{"compound": "NiCo2FeSe6", "space_group": "R3, #146", "method": "r²SCAN", "Ni local moment [μ_B]": 0.50, "Fe local moment [μ_B]": 2.05}
{"compound": "BiMnSnO6", "space_group": "P42nm, #102", "system": "(210)-oriented surface, terminated by 4 O, with O, BiMnSnO (out of BiMnSnO2) and 3 O beneath, from the bulk band edges", "method": "HSE", "surface electron affinity [eV]": 6.2}
{"compound": "cobalt hureaulite (Co5(HPO4)2(PO4)2·4H2O)", "method": "r2SCAN+U", "oxygen 2p occupation number per atom": 5.1, "O 2p-band center vs. VBM (occupied states) [eV]": -3.83}
{"compound": "Ba2Ir2Zn", "space_group": "R-3m, #166", "method": "r²SCAN", "calculated band gap [eV]": 0.0}
{"compound": "Sr(BH4)2", "space_group": "Pbcn", "method": "r²SCAN", "C44 [GPa]": 9.9, "C55 [GPa]": 7.3, "C66 [GPa]": 4.4}
{"compound": "Zr3O3N2", "space_group": "Cm", "system": "at 600 K", "method": "r²SCAN", "phonon thermal conductivity in the a direction inside one 100 nm grain [W m-1 K-1]": 3.6, "lattice contribution to the thermal conductivity along b within one grain of size 100 nm [W m-1 K-1]": 5.0, "phonon thermal conductivity in the c direction inside one 100 nm grain [W m-1 K-1]": 4.9}
{"compound": "Mg3Rh5B2", "space_group": "P4/mbm, #127", "method": "r²SCAN", "compression modulus [GPa]": 163}
{"compound": "AgGaOS", "space_group": "P21/c, #14", "method": "MS2", "remark": "doubtful: it includes the strain energy of another functional's geometry", "E_form [eV atom⁻¹]": -0.8}
{"compound": "LaSi5", "space_group": "C2/m, #12", "method": "r²SCAN", "lanthanum 5d occupation number per atom": 2.2, "E_F-referenced center of mass of the occupied La 5d partial DOS [eV]": -3.00, "lanthanum 4f occupation number per atom": 0.2, "E_F-referenced center of mass of the occupied La 4f partial DOS [eV]": -1.80, "silicon 3p occupation number per atom": 2.7, "E_F-referenced center of mass of the occupied Si 3p partial DOS [eV]": -3.76}
{"compound": "RbInVCl6", "space_group": "P-31c, #163", "method": "r2SCAN+U+rVV10", "net magnetization [Bohr magnetons per atom]": 0.0}
{"compound": "CuCrTe4", "space_group": "P2/m, #10", "method": "r2SCAN+rVV10", "E_form [eV atom⁻¹]": -0.2}
{"compound": "Ba6Sr2RhAu", "space_group": "Fm-3m, #225", "method": "r²SCAN", "compression modulus [GPa]": 16}
{"compound": "BaAu2Sn2", "space_group": "I4/mmm, #139", "method": "r²SCAN", "(ρλ)_max (worst transport axis) [×10⁻¹⁶ Ω m²]": 26.0}
{"compound": "WTa2Ru5", "space_group": "Fmm2, #42", "method": "SG4", "cell volume per atom [A^3/atom]": 15}
{"compound": "BaAg2CrS4", "space_group": "I-42m, #121", "method": "r²SCAN", "mean Cr spin moment together with the spin it induces in its surroundings [μ_B]": 2}
{"compound": "Ca6PtAg", "space_group": "Amm2", "method": "r²SCAN", "(ρλ)_max (worst transport axis) [×10⁻¹⁶ Ω m²]": 25.8}
{"compound": "Sr2MnGaO5", "space_group": "Ima2", "method": "r2SCAN+U and HSE06", "optical dielectric constant": 3.96, "ionic dielectric constant": 10.2, "refractive index n": 1.99, "Δn": 0.089, "reflectance in the transparent region below the gap": 0.109, "α_e [Å³ per formula unit]": 14.2}
{"compound": "Na2CdPdCl6", "space_group": "P1", "method": "r2SCAN+rVV10", "density of states effective mass for electrons [m0]": 8.0, "N_C (300 K) [per cm³]": 5.7e+20, "gap to the next-higher conduction band [eV]": 2.60, "hole effective mass m_h* [m0]": 3.0, "hole DOS mass m_dh [m0]": 3.2, "N_v at 300 K [per cm³]": 1.4e+20}
{"compound": "HfCu5Au6", "space_group": "Immm, #71", "method": "r²SCAN", "shortest Cu–Au distance [Å]": 2.65, "shortest Hf–Au distance [Å]": 2.79}
{"compound": "NaAgC2", "space_group": "P4/mmm, #123", "method": "r²SCAN", "energy above the convex hull [meV/atom]": 396, "cohesive energy E_c [eV atom⁻¹]": 4.43, "density ρ [g/cm^3]": 3.50}
{"compound": "LiNi4O5", "space_group": "C2/m", "method": "r²SCAN", "cell volume per atom [A^3/atom]": 9}
{"compound": "monoclinic Ba2BiSbO6", "method": "GGA-PBEsol", "E_form [eV atom⁻¹]": -2.2}
{"compound": "indium monoantimonide-IV", "space_group": "Cmcm, #63", "method": "r2SCAN+rVV10", "5s-projected local density of states at the Fermi level per eV per indium atom": 0.13, "5p-projected local density of states at the Fermi level per eV per indium atom": 0.17, "5s-projected local density of states at the Fermi level per eV per antimony atom": 0.029, "5p-projected local density of states at the Fermi level per eV per antimony atom": 0.30}
{"compound": "LiCo2Ni8", "space_group": "C2/m, #12", "method": "r²SCAN", "cell volume per atom [A^3/atom]": 11}
{"compound": "VPd2", "space_group": "Immm, #71", "method": "r²SCAN", "maximum local spin magnetic moment μ_spin within a sphere [μ_B]": 1.56}
{"compound": "C19H13N", "space_group": "C2/c, #15", "method": "HSE", "calculated band gap [eV]": 2.6}
{"compound": "SrV6O11", "space_group": "P21/m, #11", "method": "r2SCAN+U shifted to the HSE06 gap", "refractive index for 589 nm light polarised at an angle of 4° to the a-axis": 2.56, "b-axis refractive index at 589 nm": 2.70, "principal refractive index at 589 nm (axis nearly normal to the ab plane)": 3.62}
{"compound": "Cs4Pt3S5", "space_group": "R-3c, #167", "method": "r²SCAN", "E_form [eV atom⁻¹]": -1.0}
{"compound": "okayamalite (Ca2SiB2O7)", "system": "300 K", "method": "r²SCAN", "frequency ω at which the normalized cumulative κ_L of 100 nm grains reaches 50% [cm^-1]": 124, "frequency ω at which the normalized cumulative κ_L of 100 nm grains reaches 90% [cm^-1]": 326}
{"compound": "kesterite Ag2ZnSnTe4", "system": "Al_Zn", "method": "r2SCAN+rVV10 with HSE06 band edges", "trap level E_t − E_v (1+/0) [eV]": 0.87, "trap depth E_c − E_t (1+/0) [eV]": 0.01}
{"compound": "Ni5Si", "space_group": "P-62m", "method": "r²SCAN", "C11 [GPa]": 365, "C12 [GPa]": 201, "C13 [GPa]": 142, "C33 [GPa]": 396, "C44 [GPa]": 57.4}
{"compound": "CsPdCl3", "space_group": "Ibam", "system": "holes", "method": "r2SCAN + SOC", "remark": "The undoped crystal's own electrons and holes change the coefficient by 10 μV/K or more up to 10¹⁸ per cm³ at 900 K, and the second set's often at heavier doping and lower temperature too. Those values hang on the gap, and on giving electrons and holes the same relaxation time. r2SCAN usually makes a gap too narrow. HSE06 gives these bands a gap of 3.05 eV; The holes are so heavy that they may hop rather than move in bands, which the calculation assumes", "thermoelectric power (TEP) at 900 K with doping of 1e+18 per cubic centimetre [uV/K]": 787, "thermoelectric power (TEP) at 900 K with doping of 1e+19 per cubic centimetre [uV/K]": 627, "thermoelectric power (TEP) at 900 K with doping of 1e+20 per cubic centimetre [uV/K]": 429, "thermoelectric power (TEP) at 900 K with doping of 1e+21 per cubic centimetre [uV/K]": 234}